We ran r2SCAN+rVV10 on tetragonal CaRe2Si2 (I4/mmm) and found that its volume of the conventional unit cell is 171.3 Å³ and its number of atoms in the cell is 10.
When V2O3(OH) (Pm) is calculated with r2SCAN+U+rVV10, the volume of the conventional unit cell is 62.44 Å³ and the number of atoms in the cell is 7.
We ran r²SCAN on Sc4Rh7Ge6 (Im-3m) and found that its volume of the conventional unit cell is 535.8 Å³, its number of formula units Z is 2 and its volume per atom is 15.76 Å³.
We ran r²SCAN on trigonal CeVO4 (P3121) and found that its volume of the conventional unit cell (Z = 3) is 311.6 Å³.
When cubic K3NbSe4 (I-43m) is calculated with GGA-PBEsol, the volume of the conventional unit cell is 500.5 Å³ and the number of atoms in the cell is 16.
When cubic NaLiTi4O8 (F-43m) is calculated with MACE-MPA-0 (machine-learned potential), the volume of the conventional unit cell is 634.5 Å³ and the number of formula units Z is 4.
When rhombohedral CaGeO3 (R-3) is calculated with HSE, the volume of the conventional unit cell (hexagonal axes, 30 atoms) is 346.8 Å³.
When trigonal HfTi4NbC6 (P3m1) is calculated with optB88-vdW, the volume of the conventional unit cell (Z = 1) is 130.3 Å³.
When rhombohedral CdPbSSe (R3m) is calculated with PET-OMAD-S (machine-learned potential), the volume of the conventional unit cell (hexagonal axes, 12 atoms) is 286.1 Å³ and the volume per atom is 23.84 Å³.
We ran DFT-LDA on MgO and found that its volume of the conventional unit cell is 72.05 Å³ and its number of atoms in the cell is 8.
We ran r2SCAN+rVV10 on hexagonal AlO(NO3) (P63) and found that its volume of the conventional unit cell is 485.6 Å³, its number of atoms in the cell is 36 and its volume per atom is 13.49 Å³.
When orthorhombic Bi2S2Se (Immm) is calculated with HSE, the volume of the conventional unit cell is 299.8 Å³, the number of formula units Z is 2 and the volume per atom is 29.98 Å³.
We ran TPSS on Rb2PtI6 (Fm-3m) and found that its volume of the conventional unit cell (36 atoms) is 1551 Å³ and its volume per atom is 43.07 Å³.
We ran r²SCAN on trigonal Y2Zn3Sn (P3m1) and found that its volume of the conventional unit cell is 128.2 Å³ and its number of formula units Z is 1.
When Au2PuCl6 (C2/c) is calculated with r2SCAN+rVV10, the volume of the conventional unit cell (36 atoms) is 976.0 Å³.
We ran r²SCAN on orthorhombic Sr4Al3Ga3 (Amm2) and found that its volume of the conventional unit cell is 582.8 Å³, its number of formula units Z is 2 and its volume per atom is 29.14 Å³.
When TiTaP (Pmmn) is calculated with GGA-PBEsol, the volume of the conventional unit cell (6 atoms) is 92.14 Å³ and the volume per atom is 15.36 Å³.
We ran r²SCAN on PaUO5 (C2/c) and found that its volume of the conventional unit cell (Z = 4) is 453.3 Å³.
When Sr4Co2Ti2O11 (I4/mmm) is calculated with r²SCAN, the volume of the conventional unit cell (38 atoms) is 454.9 Å³.
When monoclinic La3N4H3 (P2) is calculated with r²SCAN, the volume of the conventional unit cell (10 atoms) is 149.4 Å³.
When Pd is calculated with GFN1-xTB (tight binding), the volume of the conventional unit cell (4 atoms) is 63.25 Å³.
When trigonal GaInP2 (P3m1) is calculated with GFN1-xTB (tight binding), the volume of the conventional unit cell is 96.47 Å³, the number of formula units Z is 1 and the volume per atom is 24.12 Å³.
When α-NaVO3 (C2/c) is calculated with B3LYP, the volume of the conventional unit cell (Z = 8) is 586.4 Å³ and the volume per atom is 14.66 Å³.
We ran PET-OMat-S (machine-learned potential) on gamma-TaNO and found that its volume of the conventional unit cell is 329.6 Å³ and its number of formula units Z is 8.
We ran WC on wurtzite ZnSe (P63mc) and found that its volume of the conventional unit cell is 91.91 Å³ and its number of formula units Z is 2.
When TaPbSe2 (P-6m2) is calculated with GGA-PBEsol, the volume of the conventional unit cell is 94.95 Å³ and the number of formula units Z is 1.
We ran r²SCAN on tetragonal NiZrTe (P4/nmm) and found that its volume of the conventional unit cell (Z = 2) is 131.4 Å³ and its volume per atom is 21.90 Å³.
We ran r²SCAN on monoclinic SrP (C2/m) and found that its volume of the conventional unit cell is 502.9 Å³, its number of formula units Z is 8 and its volume per atom is 31.43 Å³.
We ran r²SCAN on tetragonal FeNiAl2 (P4/mmm) and found that its volume of the conventional unit cell is 46.30 Å³ and its number of formula units Z is 1.
We ran rev-vdW-DF2 on trigonal Ge2SbGaTe5 (P3m1) and found that its volume of the conventional unit cell is 255.5 Å³, its number of atoms in the cell is 9 and its volume per atom is 28.39 Å³.
We ran GGA-PBE on In4GaAs5 (Imm2) and found that its volume of the conventional unit cell is 567.9 Å³ and its number of atoms in the cell is 20.
When hexagonal TiRhGe (P63/mmc) is calculated with PBEsol+SOC, the volume of the conventional unit cell (Z = 2) is 86.45 Å³.